Crystal & Symmetry & Method & Remark & Result \\
\hline
cubic AuNSc3 & Pm-3m, #221 & r2SCAN & - & unit cell volume (5 atoms) 84.20 Å³ \\
N & P42/mnm & rev-vdW-DF2 & doubtful: two programs disagree under rev-vdW-DF2 & unit cell volume 84.02 Å³; number of atoms in the cell 4; volume per atom 21.01 Å³ \\
orthorhombic Au4InSbSn2 & Pmm2, #25 & r2SCAN+D3(BJ)-ATM & - & unit cell volume (Z = 1) 173.6 Å³ \\
Mn6CuAl & P4/mmm & PBEsol & doubtful & cell volume V (Z = 1) 91.01 Å³; volume per atom 11.38 Å³ \\
InSc5N6 & Cm & r2SCAN & - & unit cell volume 328.7 Å³; number of atoms in the cell 24 \\
Mg2GeZnS4 & P4mm & PBEsol & - & unit cell volume 139.5 Å³; number of formula units Z 1 \\
RbSeO2F & P21/m & SevenNet-0 (machine-learned potential) & - & conventional cell volume 224.4 Å³; number of formula units Z 2 \\
cubic OPb3Sn & Pm-3m, #221 & PBEsol & - & volume of the conventional unit cell (5 atoms) 124.9 Å³ \\